DFT results

Within r2SCAN+rVV10, BiAcCs₂Se₄ (space group P2/m) is found to have an electron density-of-states effective mass of 0.54 m0, an effective density of states in the conduction band at 300 K of 9.8e+18 cm⁻³, an energy distance from the lowest conduction band to the next of 0.95 eV, a hole effective mass mh* of 0.91 m0, a m*_DOS,h of 1.3 m0 and an effective density of states for holes at T = 300 K of 3.5e+19 cm⁻³. Au₂HPS₄ (space group P1) (+3% biaxial strain in (001), no Poisson relaxation) was studied in GGA-PBEsol (remark: without LO-TO splitting), where its highest Γ-point phonon frequency equals 2490 cm⁻¹. TaTe₄I (space group P1̄) was studied in r2SCAN+rVV10, where its computed maximum gap around the Fermi energy equals 0.457 eV and its computed HOMO-LUMO energy gap ΔEHL equals 0.457 eV. ScMgHfFe (space group P4mm) was studied in r2SCAN + SOC, where its MAE density equals -0.37 MJ/m³ and its net spin magnetization equals 0.14 T. A (010)-oriented surface of Y₄RbGe₅ (space group Cmcm) was studied in r²SCAN, where its γ_surf equals 0.07 J/m². LaTl₂CsBr₆ (space group R3) was studied in r2SCAN+rVV10, where its computed band gap equals 3.74 eV. Within r²SCAN, Ir₂ZnSr₆O₁₂ (space group C2/m) is found to have an Ir–O nearest-neighbor distance of 1.90 Å, a Zn–O nearest-neighbor distance of 2.05 Å and a Sr–O nearest-neighbor distance of 2.39 Å. Cu₃AsS₄ (space group P4̄3m) was studied in TM (remark: doubtful: the average over energy may be far from the value at the Fermi level itself, and can even change the other way), where its DOS near EF (about ±0.4 eV) equals 0.372 states/eV per atom.